We ran r2SCAN on hexagonal Pt2YbB (No. 180) and found that its number of 5d electrons per ytterbium atom in filled states is 1.9, its Yb 5d-band center vs. E_F (occupied states) is -3.62 eV, its number of 4f electrons per ytterbium atom in filled states is 13.5, its Yb 4f-band center vs. E_F (occupied states) is -0.89 eV, its number of 5d electrons per platinum atom in filled states is 8.9 and its Pt 5d-band center vs. E_F (occupied states) is -3.72 eV.